{"formula": "rhombohedral La2Au17", "sg": "R-3m, rhombohedral", "xc": "r2SCAN", "bandwidth of hyperbolic dispersion [eV]": 0.00, "mean imaginary part of the interband dielectric function from 800 to 2500 nm": 51}
{"formula": "tetragonal AgAu9In2", "sg": "P4/mmm, tetragonal", "case": "Ag–In exchange defect, charge: 0", "xc": "r2SCAN", "site-exchange energy for two neighboring atoms [eV]": -0.13}
{"formula": "monoclinic Nb2PdSn", "sg": "P21/m, monoclinic", "xc": "r2SCAN", "volume [Å³/atom]": 18.2}
{"formula": "trigonal scandium tellurate", "sg": "P321, trigonal", "xc": "r2SCAN", "remark": "signs depend on the cell's orientation", "SHG coefficient d11 [pm/V]": -0.41}